formula & symmetry & functional & reflectance (λ = 450 nm) [%] & reflectance (λ = 550 nm) [%] & reflectance (λ = 633 nm) [%] & reflectance (λ = 650 nm) [%] \\
\hline
RbLuCuSe3 & Cmcm & r2SCAN+rVV10 & 15 & 12 & 12 & 11 \\
Nb5Ga2Sb & I4/mcm & r2SCAN & 49 & 50 & 51 & 51 \\
InLa$_2$Pd$_4$Si$_3$ & P$\bar{4}$m2, tetragonal & r2SCAN & 42 & 52 & 53 & 54 \\
Ge$_2$Hf$_2$Nb & P4/mbm, tetragonal & r2SCAN & 43 & 45 & 46 & 47 \\
Ag$_4$Ge$_2$Sr & Cmmm, orthorhombic & r2SCAN & 52 & 54 & 54 & 56 \\
C$_4$NTi$_5$ & R$\bar{3}$m, rhombohedral & r2SCAN & 45 & 46 & 46 & 45 \\
Pd2Ga & Pnma & r2SCAN & 52 & 59 & 63 & 63 \\
La2YP2 & P4/mbm & r2SCAN+rVV10 & 40 & 35 & 30 & 28 \\
TiTaMoRh & F-43m & r2SCAN & 65 & 66 & 57 & 57 \\
SrCu6Zn6 & Immm & r2SCAN & 67 & 73 & 79 & 81 \\
AgAu$_3$GaZn & P2$_1$/m, monoclinic & r2SCAN & 70 & 76 & 77 & 77 \\
B$_2$Ca$_3$Rh$_7$ & R$\bar{3}$m, rhombohedral & r2SCAN & 51 & 64 & 69 & 70 \\